We ran HSE06 hybrid DFT on In3GaN4 [Pmn21] (carriers: electrons) and found that its electron mass in HSE06, in the lightest direction is 0.11 mₑ, its electron mass in HSE06, in the heaviest direction is 0.11 mₑ, its assured density-of-states mass of the electrons in HSE06 is 0.10 mₑ, its complexity factor of the electrons in HSE06 is 0.9, its assured complexity factor of the electrons in HSE06 is 0.9 and its least vertical distance from the electrons' band to the next, near its edge, in HSE06, up to 5 eV is 3.01 eV.

When a (310)-oriented surface of Na2CuAs [Cmcm] (top layer As, then Na, from the bulk band edges) is calculated with HSE06 hybrid DFT, the surface ionization energy is 3.82 eV.

We ran DD-RSH-CAM on a S-on-Cd antisite defect in CdS [P6_3mc] (site 2b at 1/3 2/3 0.17) and found that its transition level above valence band (+2/+1) is 0.72 eV, its transition level below conduction band (+2/+1) is 2.03 eV, its transition level above valence band (+1/0) is 1.31 eV, its transition level below conduction band (+1/0) is 1.44 eV, its transition level above valence band (0/-1) is 2.28 eV and its transition level below conduction band (0/-1) is 0.47 eV.

When Mg3Ru5P4 [Pm] is calculated with r2SCAN meta-GGA, the formation energy is -0.64 eV per atom.

We ran Boltzmann equation in PET-MAD, on a structure that the potential relaxed and DFT didn't on Ge2Ta2O9 [R-3c] (temperature: 300, grain: 20) and found that its mean lattice thermal conductivity in grains of 20 nm at 300 K by the Boltzmann equation in a learned potential is 2.71 W/(m K).

We ran r2SCAN meta-GGA on Rb2CdNp3O12 [C2/c] and found that its energy above hull is 55 meV/atom, its cohesive energy is 5.30 eV/atom, its density is 5.91 g/cm³ and its formation energy with spin-orbit coupling is -2.585 eV/atom.

We ran r2SCAN + spin-orbit coupling on negative charge carriers (e⁻) in Bi2GeS4 [R-3m] (remark: The undoped crystal's own electrons and holes change the coefficient by 10 μV/K or more up to 10¹⁸ per cm³ at 600 K and up to 10¹⁹ at 900 K, and the second set's often at heavier doping and lower temperature too. Those values hang on the gap, and on giving electrons and holes the same relaxation time. r2SCAN usually makes a gap too narrow. HSE06 gives these bands a gap of 0.73 eV) and found that its Seebeck coefficient at 900 K (doping 1e+19 per cm³) is -182 μV/K and its Seebeck coefficient at 900 K (doping 1e+20 per cm³) is -160 μV/K.

When holes in stannite Cu2ZnGeS4 [I-42m] is calculated with r2SCAN + spin-orbit coupling (remark: The undoped crystal's own electrons and holes change the coefficient by 10 μV/K or more up to 10¹⁹ per cm³ at 900 K, and the second set's often at heavier doping and lower temperature too. Those values hang on the gap, and on giving electrons and holes the same relaxation time. r2SCAN usually makes a gap too narrow. HSE06 gives these bands a gap of 1.64 eV), the Seebeck coefficient at 600 K (doping 1e+18 per cm³) is 662 μV/K, the Seebeck coefficient at 600 K (doping 1e+19 per cm³) is 468 μV/K, the Seebeck coefficient at 600 K (doping 1e+20 per cm³) is 278 μV/K and the Seebeck coefficient at 600 K (doping 1e+21 per cm³) is 129 μV/K.

When B2 FeCo [Pm-3m] is calculated with r2SCAN meta-GGA, the density is 8.34 g/cm³, the energy above competing phases is -21 meV/atom, the cohesive energy is 4.91 eV/atom and the states at Fermi level is 0.32 per eV per atom. In the lab, it shows a density of 8.2 g/cm³ (wairauite).

We ran r2SCAN meta-GGA on Fe2Co2Al7 [R-3m] and found that its net magnetic moment is 0.00 μB per atom.

We ran r2SCAN meta-GGA on CaTa2Ru3 [P4/mmm] and found that its nearest neighbours (Ta–Ru) is 2.62 Å and its nearest neighbours (Ca–Ru) is 3.08 Å.

When YCo6As4 [P-6m2] is calculated with r2SCAN meta-GGA, the resistivity times mean free path along worst axis is 86.5 ×10⁻¹⁶ Ω m².

We ran GGA-PBEsol on a neutral Ag vacancy (site 2 of 2) in LiAg3I4 [I-42m] (32-atom cell, from the pure elements) and found that its formation energy is 0.69 eV.

We ran r2SCAN + spin-orbit coupling on holes in Sr2PN3 [Cmce] and found that its highest power factor over relaxation time (with a coefficient of at least 100 microvolt per K, 300 K) is 9.9 ×10¹⁰ W/(m K² s).

When Pm-3m LaZn(110) on R3c Ag3AsSe3(11-20) is calculated with r2SCAN+rVV10 with HSE06 band edges (remark: this method failed a lab check: a barrier's change between two metals on one substrate), the electron barrier is 0.63 eV and the hole barrier is 0.72 eV.

We ran r2SCAN meta-GGA on A15 V3Ga and found that its colour CIELAB (L*) is 80, its colour CIELAB (a*) is -2, its colour CIELAB (b*) is 1 and its colour CIELAB (C*) is 2.

We ran r2SCAN+U on K3Ag2NpCl9 [P-3m1] and found that its volume is 30.3 Å³ per atom.

We ran HSE06 hybrid DFT on double perovskite Sr2NiTeO6 [C2/m] and found that its electronic permittivity is 3.79, its refractive index is 1.95, its birefringence is 0.013, its reflectance below the gap is 0.103 and its electronic polarisability is 14.3 Å³ per formula unit.

When YMgNi2Ge2 [P-3m1] is calculated with r2SCAN meta-GGA, the plasma frequency is 5.21 eV, the rms Fermi velocity is 5.91 ×10⁵ m/s, the resistivity times mean free path is 10.9 ×10⁻¹⁶ Ω m², the lowest plasma frequency is 3.97 eV, the highest plasma frequency is 5.73 eV and the resistivity times mean free path along best axis is 9.15 ×10⁻¹⁶ Ω m².

We ran r2SCAN+rVV10 on Cs2PbCdBr6 [Fm-3m] and found that its nearest neighbours (Cd–Br) is 2.74 Å, its nearest neighbours (Pb–Br) is 2.94 Å and its nearest neighbours (Cs–Br) is 4.02 Å.

When Y4Pd15In [P4/mmm] is calculated with r2SCAN meta-GGA, the mean interband ε2 from 800 to 2500 nm is 20.

When Ta2WZn [P4/mmm] is calculated with r2SCAN meta-GGA, the absorption of a small sphere in water (400 to 700 nm) is 10 μm²/μm³ and the absorption of a small sphere in water (700 to 1350 nm) is 3.1 μm²/μm³.

When a neutral interstitial B atom in Au2Ag3 [C2/m] (30-atom cell) is calculated with HSEsol, the density of states within about 0.4 eV of the Fermi level is 0.241 states/eV per atom.

We ran r2SCAN+rVV10 with HSE06 band edges on a Mn-for-Ga substitution in K6Na3GaSb4 [P6_3/mmc] and found that its transition level above valence band (+1/0) is 0.07 eV, its transition level below conduction band (+1/0) is 1.31 eV, its transition level above valence band (0/-1) is 0.87 eV and its transition level below conduction band (0/-1) is 0.51 eV.

When ScTiC2 [P6_3/mmc] is calculated with r2SCAN meta-GGA, the reflectance (450 nm) is 32 %, the reflectance (550 nm) is 41 %, the reflectance (633 nm) is 44 % and the reflectance (650 nm) is 43 %.

When Ca6Si2O [Fm-3m] is calculated with r2SCAN meta-GGA, the bulk over shear modulus is 1.11, the longitudinal sound speed is 6.61 km/s, the transverse sound speed is 4.23 km/s, the mean sound speed is 4.65 km/s, the Debye temperature is 479 K and the minimum lattice thermal conductivity is 1.0 W/(m K).

When Zn3O [Pm] (no spin) is calculated with r2SCAN meta-GGA, the formation energy is -0.79 eV per atom.

When ordered CaZr0.5Ti0.5N2 [P2/m] is calculated with r2SCAN meta-GGA, the elastic constant (C44) is 125 GPa, the elastic constant (C55) is 126 GPa, the elastic constant (C66) is 141 GPa, the elastic constant (C15) is -6.2 GPa, the elastic constant (C25) is 5.3 GPa and the elastic constant (C35) is -0.6 GPa.

We ran r2SCAN meta-GGA on PbHg2SeTe2 [Cm] and found that its volume is 36.3 Å³ per atom.

We ran r2SCAN meta-GGA on NdGa [Cmcm] and found that its field gradient Vzz (Ga) is -2.74 ×10²¹ V/m², its field gradient's asymmetry (Ga) is 0.89, its quadrupole coupling size (Ga) is 11.3 MHz and its highest NQR line (Ga) is 6.36 MHz.

When PtAg14Au [Amm2] is calculated with r2SCAN meta-GGA, the states at Fermi level with spin-orbit coupling is 0.30 per eV per atom.

We ran r2SCAN meta-GGA on IrWO6 [P2_1/c] (at 600 K) and found that its frequency below which heat is carried in 100 nm grains (50%) is 97 cm-1 and its frequency below which heat is carried in 100 nm grains (90%) is 246 cm-1.